Computed values

When Cs₃Cd₂GeBr₉ in P3̄m1, No. 164 is calculated with r2SCAN+rVV10, the formation energy is -1.4 eV per atom.

When LaSiBi in Cmcm is calculated with r2SCAN+rVV10, the states at the Fermi level is 0.37 per eV per atom.